Computed values

| formula | space group | functional | result |
|---|---|---|---|
| MnPtAl | P63/mmc | r²SCAN | absolute value of eQV_zz/h at the aluminum nucleus 11.1 MHz; max. NQR freq. (Al) 3.33 MHz |
| VCrAl | P3m1 | r²SCAN | absolute value of eQV_zz/h at the chromium nucleus 2.13 MHz; max. NQR freq. (Cr) 1.06 MHz; main component Vzz of the EFG tensor at Al 1.16 ×10²¹ V/m²; EFG asymmetry (Al) 0.00; absolute value of eQV_zz/h at the aluminum nucleus 4.11 MHz; max. NQR freq. (Al) 1.23 MHz |
| RbLaP2S6 | P21/c | r2SCAN+rVV10 | absolute value of eQV_zz/h at the lanthanum nucleus 19.2 MHz; max. NQR freq. (La) 3.89 MHz |
| ScZrMo2C3 | Cm | r²SCAN | absolute value of eQV_zz/h at the zirconium nucleus 31.4 MHz; max. NQR freq. (Zr) 8.54 MHz |
| ordered Ag2Ga0.5Al0.5 | P-1 | r²SCAN | absolute value of eQV_zz/h at the aluminum nucleus 1.81 MHz; max. NQR freq. (Al) 0.501 MHz |
| BeZnGe2As4 | I-4 | r²SCAN | absolute value of eQV_zz/h at the zinc nucleus 0.909 MHz; max. NQR freq. (Zn) 0.273 MHz; main component Vzz of the EFG tensor at As -19.6 ×10²¹ V/m²; EFG asymmetry (As) 0.70; absolute value of eQV_zz/h at the arsenic nucleus 147 MHz; max. NQR freq. (As) 79.5 MHz |
| BaPdPtGa | R3m | r²SCAN | absolute value of eQV_zz/h at the palladium nucleus 138 MHz; max. NQR freq. (Pd) 41.5 MHz; main component Vzz of the EFG tensor at Ga 10.2 ×10²¹ V/m²; EFG asymmetry (Ga) 0.00; absolute value of eQV_zz/h at the gallium nucleus 42.0 MHz; max. NQR freq. (Ga) 21.0 MHz |
| CsAsS | C2/m | r2SCAN+rVV10 | absolute value of eQV_zz/h at the arsenic nucleus 118 MHz; max. NQR freq. (As) 59.5 MHz; main component Vzz of the EFG tensor at S 19.2 ×10²¹ V/m²; EFG asymmetry (S) 0.08; absolute value of eQV_zz/h at the sulfur nucleus 32.2 MHz; max. NQR freq. (S) 16.1 MHz |
| BaTiOF4 | Pbcm | r²SCAN | absolute value of eQV_zz/h at the titanium nucleus 7.99 MHz; max. NQR freq. (Ti) 1.60 MHz; main component Vzz of the EFG tensor at O 1.30 ×10²¹ V/m²; EFG asymmetry (O) 0.08; absolute value of eQV_zz/h at the oxygen nucleus 0.805 MHz; max. NQR freq. (O) 0.241 MHz |
| CsLaIn2Cl6 | R3 | r2SCAN+rVV10 | absolute value of eQV_zz/h at the lanthanum nucleus 11.2 MHz; max. NQR freq. (La) 2.39 MHz |
| La3CoGa3Sn2 | P-62m | r²SCAN | absolute value of eQV_zz/h at the cobalt nucleus 55.8 MHz; max. NQR freq. (Co) 12.0 MHz; main component Vzz of the EFG tensor at Ga -7.66 ×10²¹ V/m²; EFG asymmetry (Ga) 0.42; absolute value of eQV_zz/h at the gallium nucleus 31.7 MHz; max. NQR freq. (Ga) 16.3 MHz |
| Ni2PdGe2 | Immm | r²SCAN | absolute value of eQV_zz/h at the palladium nucleus 108 MHz; max. NQR freq. (Pd) 32.1 MHz; main component Vzz of the EFG tensor at Ge 10.2 ×10²¹ V/m²; EFG asymmetry (Ge) 0.50; absolute value of eQV_zz/h at the germanium nucleus 48.2 MHz; max. NQR freq. (Ge) 7.86 MHz |
| ScHfFeCu | P4mm | r²SCAN | absolute value of eQV_zz/h at the hafnium nucleus 730 MHz; max. NQR freq. (Hf) 156 MHz; main component Vzz of the EFG tensor at Fe 1.85 ×10²¹ V/m²; EFG asymmetry (Fe) 0.00; main component Vzz of the EFG tensor at Cu -2.10 ×10²¹ V/m²; EFG asymmetry (Cu) 0.00 |
| Gd3RhAl3Ge2 | P-62m | r²SCAN | absolute value of eQV_zz/h at the germanium nucleus 50.3 MHz; max. NQR freq. (Ge) 8.38 MHz |
| LaIrSbO | P4/nmm | r²SCAN | absolute value of eQV_zz/h at the antimony nucleus 137 MHz; max. NQR freq. (Sb) 41.0 MHz; main component Vzz of the EFG tensor at O 0.65 ×10²¹ V/m²; EFG asymmetry (O) 0.00; absolute value of eQV_zz/h at the oxygen nucleus 0.404 MHz; max. NQR freq. (O) 0.121 MHz |
| CaIrPdGa2 | P4/nmm | r²SCAN | absolute value of eQV_zz/h at the palladium nucleus 99.7 MHz; max. NQR freq. (Pd) 29.9 MHz |
| Ba5Ga2Al3Sn | P-6m2 | r²SCAN | absolute value of eQV_zz/h at the aluminum nucleus 3.91 MHz; max. NQR freq. (Al) 1.11 MHz; main component Vzz of the EFG tensor at Sn 1.72 ×10²¹ V/m²; EFG asymmetry (Sn) 0.00 |
| C3H7NO2S | P212121 | r2SCAN+rVV10 | absolute value of eQV_zz/h at the sulfur nucleus 38.0 MHz; max. NQR freq. (S) 20.6 MHz |
| CrAlB | Cmcm | r²SCAN | absolute value of eQV_zz/h at the aluminum nucleus 2.84 MHz; max. NQR freq. (Al) 0.811 MHz; main component Vzz of the EFG tensor at B 0.31 ×10²¹ V/m²; EFG asymmetry (B) 0.35; absolute value of eQV_zz/h at the boron nucleus 0.302 MHz; max. NQR freq. (B) 0.154 MHz |
| LaAu2Ga2 | I4/mmm | r²SCAN | absolute value of eQV_zz/h at the gallium nucleus 5.08 MHz; max. NQR freq. (Ga) 2.54 MHz |
| Cs2CaBr4 | I4/mmm | r2SCAN+rVV10 | absolute value of eQV_zz/h at the calcium nucleus 0.394 MHz; max. NQR freq. (Ca) 0.085 MHz |
| Cs2SrPu2O7 | Aem2 | r2SCAN+U | absolute value of eQV_zz/h at the strontium nucleus 38.2 MHz; max. NQR freq. (Sr) 6.33 MHz |
| C15H9BrMnN3O3 | P-1 | r2SCAN+rVV10 | absolute value of eQV_zz/h at the bromine nucleus 197 MHz; max. NQR freq. (Br) 98.7 MHz |
| TiCrMn | Imma | r²SCAN | absolute value of eQV_zz/h at the chromium nucleus 5.57 MHz; max. NQR freq. (Cr) 2.87 MHz; main component Vzz of the EFG tensor at Mn -2.52 ×10²¹ V/m²; EFG asymmetry (Mn) 0.67; absolute value of eQV_zz/h at the manganese nucleus 20.1 MHz; max. NQR freq. (Mn) 5.63 MHz |
| Sr2ScMoO6 | C2/m | r2SCAN+U | absolute value of eQV_zz/h at the scandium nucleus 9.38 MHz; max. NQR freq. (Sc) 1.97 MHz; main component Vzz of the EFG tensor at Mo 6.80 ×10²¹ V/m²; EFG asymmetry (Mo) 0.18; absolute value of eQV_zz/h at the molybdenum nucleus 3.62 MHz; max. NQR freq. (Mo) 1.08 MHz |
| TlAgBiBr5 | C2/c | r2SCAN+rVV10 | absolute value of eQV_zz/h at the bismuth nucleus 146 MHz; max. NQR freq. (Bi) 22.5 MHz |
| Na3Al(SO4)3 | R-3 | r²SCAN | absolute value of eQV_zz/h at the sulfur nucleus 5.31 MHz; max. NQR freq. (S) 3.05 MHz |
| LaNiCu2Ga | Imm2 | r²SCAN | absolute value of eQV_zz/h at the nickel nucleus 10.1 MHz; max. NQR freq. (Ni) 5.19 MHz; main component Vzz of the EFG tensor at Ga -3.54 ×10²¹ V/m²; EFG asymmetry (Ga) 0.64; absolute value of eQV_zz/h at the gallium nucleus 14.6 MHz; max. NQR freq. (Ga) 7.80 MHz |
| Ba2CeBe2P4 | C2/m | r²SCAN | absolute value of eQV_zz/h at the beryllium nucleus 0.117 MHz; max. NQR freq. (Be) 0.064 MHz |
| Ca2BiTaO6 | Cmc21 | r²SCAN | absolute value of eQV_zz/h at the bismuth nucleus 260 MHz; max. NQR freq. (Bi) 42.8 MHz; main component Vzz of the EFG tensor at Ta -22.6 ×10²¹ V/m²; EFG asymmetry (Ta) 0.43; absolute value of eQV_zz/h at the tantalum nucleus 1733 MHz; max. NQR freq. (Ta) 364 MHz |
| HfGa3Al2 | Cmmm | r²SCAN | absolute value of eQV_zz/h at the aluminum nucleus 3.74 MHz; max. NQR freq. (Al) 1.05 MHz |
| LaMo3(BO3)4 | R32 | r2SCAN+U | absolute value of eQV_zz/h at the molybdenum nucleus 1.04 MHz; max. NQR freq. (Mo) 0.302 MHz |